Calculated properties

With r²SCAN, we obtain for Ga2 N1 V3 [P4₁32, #213] a net magnetic moment of 0.00 μB per formula unit.